Computed values

Within r²SCAN+rVV10, monoclinic AlAgP2Se6 (P2/c, monoclinic) is found to have a unit-cell volume (Z = 2) of 472.8 Å³.

Within DFT-PBEsol, orthorhombic HgCdMg2SSe3 (Amm2, orthorhombic) is found to have a unit-cell volume (16 atoms) of 421.4 Å³.

Within DFT (r2SCAN), trigonal Sn4Ge2SbAs3 (P3m1, trigonal) is found to have a unit-cell volume (10 atoms) of 298.5 Å³.

SbOCl3 (P-1) was studied in r²SCAN+D4, where its unit-cell volume equals 480.8 Å³ and its number of formula units Z equals 4.

Within GFN1-xTB (tight binding), Ti3MoC3N (Amm2) is found to have a unit-cell volume (Z = 2) of 155.5 Å³.

In2PAs (R-3m) was studied in DFT-PBEsol, where its unit-cell volume (hexagonal axes) equals 257.0 Å³ and its number of formula units Z equals 3.

Within DFT (r2SCAN), Ta8CuAuAl2 (P422) is found to have a unit-cell volume (Z = 1) of 204.8 Å³.

Within DFT (r2SCAN), trigonal VBiO4 (P3_212, trigonal) is found to have a unit-cell volume of 310.7 Å³ and a number of formula units Z of 3.

Within DFT-PBE, L10 FeNi (P4/mmm) is found to have a unit-cell volume (2 atoms) of 22.62 Å³.

C11b CuHf2 was studied in r²SCAN+D3, where its unit-cell volume equals 109.4 Å³ and its number of atoms in the cell equals 6.

cubic InN (F-43m, cubic) was studied in DFT-PBE, where its unit-cell volume equals 129.1 Å³, its number of formula units Z equals 4 and its volume per atom equals 16.14 Å³.

orthorhombic BAl3Sb2As2 (Cmm2, orthorhombic) was studied in DFT (r2SCAN), where its unit-cell volume (16 atoms) equals 373.8 Å³.